DFT results

HSE06 run on NaCaLuH6 in P-6 finished: cell volume V = 97.99 Å³, number of atoms in the cell = 9, volume per atom = 10.89 Å³
PBEsol run on elemental bismuth-IV finished: cell volume V = 493.7 Å³, number of atoms in the cell = 16
MACE-MPA-0 (machine-learned potential) run on ordered Sn0.25Si0.75O2 in P2, #3 finished: cell volume V = 107.2 Å³, number of atoms in the cell = 12, volume per atom = 8.931 Å³
SevenNet-l3i5 (machine-learned potential) run on Ta in Im-3m finished: cell volume V = 36.65 Å³, number of atoms in the cell = 2